Task: estimate the DFT (r2SCAN) result for tetragonal Ge3Ir4La2Pd [P-4m2].
Answer: EFG tensor eigenvalue Vzz for La 4.52 ×10²¹ V/m², size of the La NMR quadrupolar coupling CQ 22.5 MHz, highest pure quadrupole resonance frequency of lanthanum 4.81 MHz, EFG tensor eigenvalue Vzz for Pd -3.11 ×10²¹ V/m² and palladium electric field gradient (EFG) asymmetry parameter 0.00